Calculated properties

[PET-OMat-S (machine-learned potential)] La₂PtAg (space group P4/mmm): bulk modulus = 59 GPa
[r²SCAN] Sc₄SnSbN (space group Cmcm): elastic constant (C44) = 28.9 GPa, elastic constant (C55) = 68.5 GPa, elastic constant (C66) = 29.5 GPa